compound & symmetry & case & method & remark & result \\
\hline
TlCuRuCl6 & P21 & - & r²SCAN+rVV10 & - & theoretical smallest valence-to-conduction band separation at the same k-point 0.29 eV; theoretical energy gap including spin-orbit interaction 0.25 eV \\
Mn3RhSe6 & R3, rhombohedral & - & r²SCAN & - & enthalpy of formation -0.67 eV per atom \\
cuspidine-type Pr4Ga2O9 & - & Si_Ga center, 4e site, x = 0.28, y = 0.69, z = 0.87, in the growth limit that most favours the defect & r²SCAN with HSE06 band edges & - & E_form (E_F at midgap) -0.96 eV \\
Rb2NpI2Br4 & C2/m & - & r²SCAN+rVV10 & - & energy above the ground-state hull 23 meV/atom; cohesive energy E_c 3.42 eV per atom; calculated density 4.70 g cm⁻³; ΔE_f with SOC -1.699 eV per atom \\
LaCd(111) [Pm-3m]/CaMg2Bi2(0001) [P-3m1] junction & - & - & r²SCAN+rVV10 & this method failed a lab check: work of separation & work of separation 1.50 J/m² \\
ZnGeO3 ilmenite & - & Cl_O center & HSE & - & (+/0) level relative to the valence band maximum 4.40 eV; (+/0) level's depth below the conduction band minimum 0.02 eV \\
SnSi26C27 & F-43m, cubic & (100) surface & r²SCAN & may be polar & γ_surf 3.39 J/m² \\
Sr2NiCuGe4 & Amm2, orthorhombic & - & r²SCAN & - & N(E_F) 0.39 per eV per atom \\
MoRh6Zn5 & Cmmm, orthorhombic & - & r²SCAN & - & mean imaginary dielectric constant ε₂ due to interband transitions at wavelengths of 800 to 2500 nm 38 \\
UHfN2 & R-3m, rhombohedral & - & r²SCAN & - & D(E_F) with spin-orbit interaction 0.40 per eV per atom \\
Sc6TiIn5 & Cmmm, orthorhombic & - & r²SCAN & - & enthalpy of formation -0.49 eV per atom \\
Cu7Ta2Nb3VO18 & C2/m, monoclinic & - & r²SCAN & - & average volume per atom 13.2 Å3/atom \\